Computed values

At the r²SCAN level, Cu2PtSi (No. 71) shows an average QTAIM atomic volume of Cu of 10.7 Å3, an average QTAIM atomic volume of Pt of 18.2 Å3 and an average QTAIM atomic volume of Si of 11.0 Å3.
According to r2SCAN+rVV10, Ba3Pd2P3 (No. 63) has an average QTAIM atomic volume of Ba of 26.2 Å3, an average QTAIM atomic volume of Pd of 22.4 Å3 and an average QTAIM atomic volume of P of 25.7 Å3.
According to r²SCAN, aluminogermanate sodalite Li4Al3Ge3O12I has an average QTAIM atomic volume of Li of 3.5 Å3, an average QTAIM atomic volume of Al of 3.5 Å3, an average QTAIM atomic volume of Ge of 7.9 Å3, an average QTAIM atomic volume of O of 18.5 Å3 and an average QTAIM atomic volume of I of 61.4 Å3.
At the r²SCAN level, Y3PS6 (No. 36) shows an average QTAIM atomic volume of Y of 14.9 Å3, an average QTAIM atomic volume of P of 18.6 Å3 and an average QTAIM atomic volume of S of 29.1 Å3.